Simulation summary

With DFT-r2SCAN, we obtain for Al3Ni2Ce3B [P-62m] a volume of the conventional unit cell of 165.3 Å³ and a number of formula units Z of 1.
With DFT-r2SCAN, we obtain for B2 AlNi a volume of the conventional unit cell (Z = 1) of 23.48 Å³.
With DFT-PBEsol, we obtain for Ag9InSn2 [P-6m2] a volume of the conventional unit cell of 222.8 Å³ and a number of formula units Z of 1.
Calculations on In6N3PAs2 [P31m] with r2SCAN+D4 yield a volume of the conventional unit cell of 250.8 Å³ and a number of formula units Z of 1.